Rb2NaSnF6 (Fm-3m) by r²SCAN -> unit-cell volume (40 atoms) 678.4 Å³
CuAu-I ordered In0.5Ga0.5As (#115) by HSE06 -> unit-cell volume 102.4 Å³, number of atoms in the cell 4
2H-WSe2 by r2SCANh -> unit-cell volume 129.7 Å³, number of atoms in the cell 6
WGe (#198) by PET-OMat-S (machine-learned potential) -> unit-cell volume (Z = 4) 125.5 Å³, volume per atom 15.68 Å³
Cs2Sb2Al2O7 (#164) by PET-OMat-S+D3(BJ) (machine-learned potential) -> unit-cell volume (Z = 1) 256.0 Å³
Co4GaGeAs2 (Pm) by r2SCAN+rVV10 -> unit-cell volume (8 atoms) 103.2 Å³
SrRu2GeSi (#43) by r²SCAN -> unit-cell volume (Z = 8) 796.4 Å³
Zr4CuGa (#97) by r²SCAN -> unit-cell volume 235.4 Å³, number of formula units Z 2
ScCu4Zn (#216) by r²SCAN -> unit-cell volume 324.1 Å³, number of formula units Z 4
ScTiCu4In2 (#123) by HSEsol -> unit-cell volume 121.3 Å³, number of atoms in the cell 8
C (R-3m) by r2SCAN+rVV10 -> unit-cell volume (hexagonal axes) 107.0 Å³, number of atoms in the cell 12
BaNCOI (#62) by r²SCAN -> unit-cell volume (20 atoms) 477.0 Å³, volume per atom 23.85 Å³